Computed values

## trigonal InGa2SbBi2 (P3m1)
PET-OMAD-S (machine-learned potential) results
volume of the conventional unit cell (Z = 1): 195.8 Å³

## Pd3Bi (Pmma)
DFT-r2SCAN results
volume of the conventional unit cell: 276.3 Å³
number of formula units Z: 4

## monoclinic Nb2TaVC2 (Cm)
DFT-HSE06 results
volume of the conventional unit cell: 157.0 Å³
number of formula units Z: 2

## orthorhombic Sn4SiGe3O16 (Pmm2)
DFT-PBE results
volume of the conventional unit cell: 263.9 Å³
number of formula units Z: 1

## triclinic Ta3NbSn2Se12 (P1)
HSE12s results
volume of the conventional unit cell: 478.7 Å³
number of formula units Z: 1
volume per atom: 26.60 Å³

## In4Al3As2Bi5 (R3m)
DFT-PBEsol results
volume of the conventional unit cell (hexagonal axes): 1363 Å³
number of atoms in the cell: 42

## β-tridymite silicon(IV) oxide
Vashishta (force field) results
volume of the conventional unit cell: 205.7 Å³
number of formula units Z: 4

## monoclinic CdGa2Te2Se2 (C2)
DFT-r2SCAN results
volume of the conventional unit cell (Z = 2): 412.9 Å³

## rhombohedral CuPF4 (R-3m)
DFT-PBE results
volume of the conventional unit cell (hexagonal axes, Z = 3): 232.8 Å³

## W2MoC3Si3 (I4mm)
PET-MAD-S 1.6 (machine-learned potential) results
volume of the conventional unit cell (18 atoms): 205.8 Å³

## orthorhombic Na6NiO4 (Cmc21)
r2SCAN+U results
volume of the conventional unit cell (Z = 4): 570.7 Å³
volume per atom: 12.97 Å³

## Pb4CdTe5 (I4/mmm)
r2SCAN+rVV10 results
volume of the conventional unit cell (20 atoms): 659.2 Å³
volume per atom: 32.96 Å³

## trigonal Ca3N2 (tricalcium dinitride) (P-3m1)
DFT-HSE06 results
volume of the conventional unit cell (Z = 1): 86.18 Å³

## Ti3NbC4 (Cmmm)
DFT-r2SCAN results
volume of the conventional unit cell: 166.9 Å³
number of formula units Z: 2
volume per atom: 10.43 Å³

## cubic NaLiPdH6 (F-43m)
r2SCAN+rVV10 results
volume of the conventional unit cell: 336.2 Å³
number of formula units Z: 4

## willemite-II trisilicon tetranitride
PW91 results
volume of the conventional unit cell (Z = 4): 273.2 Å³
volume per atom: 9.759 Å³

## monoclinic InAlPSb (P21/m)
HSE12s results
volume of the conventional unit cell: 181.7 Å³
number of formula units Z: 2

## rhombohedral SrGe2Sb2 (R-3m)
DFT-PBEsol results
volume of the conventional unit cell (hexagonal axes): 411.0 Å³
number of atoms in the cell: 15

## trigonal Mg3ZnSi2O8 (P-3m1)
DFT-r2SCAN results
volume of the conventional unit cell (14 atoms): 145.8 Å³

## hexagonal TiMoN2 (P63/mmc)
AM05 results
volume of the conventional unit cell (Z = 2): 77.02 Å³

## rhombohedral perovskite potassium metaniobate
DFT (LDA) results
volume of the conventional unit cell (hexagonal axes): 186.6 Å³
number of formula units Z: 3
volume per atom: 12.44 Å³

## monoclinic Sn3SiGe4 (Cm)
PET-OMAD-S (machine-learned potential) results
volume of the conventional unit cell (16 atoms): 426.9 Å³

## Ga2TaSbO8 (Cmmm)
DFT-r2SCAN results
volume of the conventional unit cell (24 atoms): 260.8 Å³

## tetragonal CaPbMo2O8 (I-4)
DFT-r2SCAN results
volume of the conventional unit cell (24 atoms): 335.8 Å³
volume per atom: 13.99 Å³

## tetragonal RbAgC2 (P4/mmm)
SevenNet-0 (machine-learned potential) results
volume of the conventional unit cell: 112.3 Å³
number of atoms in the cell: 4

## monoclinic Ta3Mo (P2/m)
DFT-PBEsol results
volume of the conventional unit cell (4 atoms): 68.12 Å³

## monoclinic Y2H2SeS3 (Pm)
HSE06+D3(BJ) results
volume of the conventional unit cell (8 atoms): 167.3 Å³
volume per atom: 20.91 Å³

## Ba3Ga2N4 (C2/c)
DFT-r2SCAN results
volume of the conventional unit cell: 646.6 Å³
number of formula units Z: 4
volume per atom: 17.96 Å³

## tetragonal Pd4CoNi3Ge4 (I-42m)
SevenNet-l3i5 (machine-learned potential) results
volume of the conventional unit cell: 333.5 Å³
number of formula units Z: 2

## orthorhombic AgAuTe (Cmcm)
DFT-PBE results
volume of the conventional unit cell: 317.0 Å³
number of formula units Z: 4

## monoclinic potassium lutetium double tungstate
r2SCAN+D3 results
volume of the conventional unit cell (48 atoms): 609.6 Å³

## rhombohedral ScFe2Co (R-3m)
DFT-r2SCAN results
volume of the conventional unit cell (hexagonal axes): 505.1 Å³
number of formula units Z: 9